Compound & Symmetry & Case & Method & Result \\
\hline
La2NiZn & Amm2, #38 & at a pressure of 3 GPa & DFT (PBEsol) & largest Ni–ligand distance in the first coordination shell 3.072 Å; relative volume change -6.258 % \\
NiSe4W & P2/c, #13 & uniaxially strained by +0.75% along [100] & r2SCAN meta-GGA & largest Ni–ligand distance in the first coordination shell 2.449 Å; average transverse strain -0.307 % \\